Simulation summary

Crystal & Symmetry & Method & Result \\
\hline
In3Ga5P8 & Pm, monoclinic & PET-OMat-S (machine-learned potential) & volume of the conventional unit cell 365.5 Å³; number of formula units Z 1 \\
KPb2PuBr8 & P2/m & r²SCAN+U & volume of the conventional unit cell 454.1 Å³; number of formula units Z 1 \\
Ta2ZrN3 & P-6m2, hexagonal & PBEsol & volume of the conventional unit cell 133.0 Å³; number of atoms in the cell 12 \\
ZrTiGe2 & Pmma, orthorhombic & WC & volume of the conventional unit cell 139.6 Å³; number of formula units Z 2 \\
Li2Mg2InGaO6 & C2 & PBEsol & volume of the conventional unit cell 229.4 Å³; number of atoms in the cell 24; volume per atom 9.559 Å³ \\
PaNbN2 & Pnma & r²SCAN & volume of the conventional unit cell (Z = 4) 207.5 Å³ \\
Bi2ThO4Se & P4/mmm, tetragonal & r²SCAN+D4 & volume of the conventional unit cell (8 atoms) 137.0 Å³ \\
Ni3Sn4 & C2/m, monoclinic & HSE06 & volume of the conventional unit cell (Z = 2) 246.1 Å³; volume per atom 17.58 Å³ \\
Sn3Ir2Te3 & R-3, rhombohedral & r²SCAN & volume of the conventional unit cell (hexagonal axes) 1254 Å³; number of atoms in the cell 48 \\
BAlN2 & R-3m & PET-OMAD-S (machine-learned potential) & volume of the conventional unit cell (hexagonal axes) 81.22 Å³; number of atoms in the cell 12 \\
antiperovskite Sc3InN & Pm-3m, cubic & r²SCAN & volume of the conventional unit cell 88.55 Å³; number of formula units Z 1 \\
EuTm2O4 & Pnma, orthorhombic & PBE+U & volume of the conventional unit cell 401.8 Å³; number of formula units Z 4 \\
Cr5Ge & Cmmm, orthorhombic & SevenNet-l3i5 (machine-learned potential) & volume of the conventional unit cell 144.8 Å³; number of formula units Z 2 \\
Sr3Ir2O7 & P2/c, monoclinic & r²SCAN & volume of the conventional unit cell 317.8 Å³; number of atoms in the cell 24 \\
ScPd6Pb2 & P-62m, hexagonal & PET-OMAD-S (machine-learned potential) & volume of the conventional unit cell 154.6 Å³; number of atoms in the cell 9; volume per atom 17.17 Å³ \\
ScAlGa & Cmcm, orthorhombic & HSE06 & volume of the conventional unit cell (Z = 4) 219.7 Å³; volume per atom 18.31 Å³ \\